laitakarite (Bi4Se3), -4.5% uniaxial strain along [1-100] by vdW-DF-cx -> lowest zone-center optical phonon frequency (negative if imaginary) 27.78 1/cm
SnPdScMg (space group F-43m, no. 216) by PET-OMAD-S (machine-learned potential) -> lowest zone-center optical phonon frequency (negative if imaginary) 49.96 1/cm